Simulation summary

La₂TiIr₃P₄ in P4̄m2
functional: DFT (r2SCAN)
CIE 1976 lightness: 72
CIE 1976 a* coordinate: -2
b* value: 1
chroma C*: 2

RhNiCu₄ (110) surface in P4/mmm, 3.6-Å-thick slab
functional: MACE-MPA-0 (machine-learned potential)
specific surface energy: 1.59 J m⁻²

In₄Te₃ (100) [Pnnm] on a RbYS₂ (101̄4) [R3̄m] substrate
functional: r2SCAN+rVV10
W_sep: 0.55 J m⁻²
minimum atom–atom distance between film and substrate: 2.59 angstrom
interfacial dipole: 1.36 eV

Y4UP5 in Immm
functional: DFT (r2SCAN)
net magnetization: 0.00 μ_B/atom

Au2O3 in Fdd2, interstitial O
functional: r2SCAN with HSE06 band edges
spectral width of the emission at room temperature (e⁻ capture, initial q = +1): 0.48 eV

3R-MoS₂ in R3m, Mo 3d5/2 core level
functional: hybrid DFT (HSE06)
binding energy with respect to the top of the valence band: 227.48 eV

LiNi3O4 in C2/m
functional: hybrid DFT (HSE06)
phonon mean free path at 50% cumulative lattice thermal conductivity at room temperature (BTE, HSE06): 51.6 nm
τ_4ph⁻¹/τ_tot⁻¹ for heat-carrying phonons at room temperature (HSE06, Boltzmann equation): 10.2 %
increase in lattice thermal conductivity on isotopic purification at room temperature (HSE06): 1.13 %

K₂MgI₄ in P2₁/m
functional: r2SCAN+rVV10
ΔE_hull: 22 meV/atom
cohesive energy (E_coh): 2.82 eV per atom
volumetric mass density: 3.49 g/cm³
formation energy per atom including spin-orbit coupling: -1.453 eV per atom

V₅SiC₂ (001) surface in I4/mcm, terminated by half a layer of Si, with 2 V beneath
functional: DFT (r2SCAN)
WF: 4.76 eV

SrRuO₃ in Pnma
functional: DFT (r2SCAN)
average linear TEC at T = 1000 K: 10.4 ppm/K
average linear TEC at T = 1300 K: 10.6 ppm/K

VMoN in P4/nmm, fixed NbMoN cell
functional: DFT (r2SCAN)
electronic DOS in a window of about ±0.2 eV centered on the Fermi energy: 0.630 states/eV per atom

Ho3GaS6 in Cmc21
functional: r2SCAN+rVV10
highest AO figure of merit for longitudinal acoustic waves: 8.78 10⁻¹⁵ s³/kg
largest Brillouin scattering figure of merit n⁷p²/ρv: 440.4 10⁻⁹ m² s/kg
mean refractive index change per unit pressure: 10.51 10⁻³ per GPa
maximum stress-optic constant C: 5.80 per TPa

FeCu₂Al₄ in R3̄m, R3̄m chemical order, 50% hetero-pairs
functional: PET-OMat-S (machine-learned potential)
formation enthalpy: -0.22 eV per atom

Mg₂HgPb in Fm3̄m
functional: r2SCAN+D3(BJ)
atomic volume: 22.6 A^3/atom

švenekite (CaH₄As₂O₈)
functional: hybrid DFT (HSE06)
calculated Eg: 6.13 eV

Ag₃Pd₃InSb in Imm2
functional: MS-PBEl
atomic volume: 17.4 A^3/atom